Calculated properties

r²SCAN predicts that NaAgV2O4F4 [P2/c] has a mean Bader charge on sodium atoms of 0.91 e, a mean Bader charge on silver atoms of 0.89 e, a mean Bader charge on vanadium atoms of 2.37 e, a mean Bader charge on oxygen atoms of -0.91 e and a mean Bader charge on fluorine atoms of -0.72 e.

r²SCAN gives the Al(2p) photoemission peak of monoclinic ordered Ga0.25Al0.75N [Pm, no. 6] (reference: aluminium, in space group 225) a core-electron binding energy (CEBE) measured from the VB top of 71.44 eV, a XPS binding energy shift of -1.26 eV, an initial-state shift of -3.08 eV and a core-hole screening contribution to the binding energy shift of 1.82 eV.